{"formula": "iron germanide Fe8Ge", "sg": "I4/mmm", "xc": "r2SCAN meta-GGA", "cell volume (Z = 2) [Å³]": 218.0}
{"formula": "zinc aluminum arsenide ZnAl7As8", "sg": "F-43m", "xc": "r2SCAN meta-GGA", "conventional cell volume [Å³]": 1458, "number of atoms in the cell": 64, "volume per atom [Å³]": 22.78}
{"formula": "intermetallic MoRu5", "sg": "Cmmm", "xc": "r2SCAN meta-GGA", "conventional cell volume (Z = 2) [Å³]": 167.2}
{"formula": "cesium lead bromide", "sg": "Cmcm", "xc": "HSEsol", "conventional cell volume (20 atoms) [Å³]": 748.6}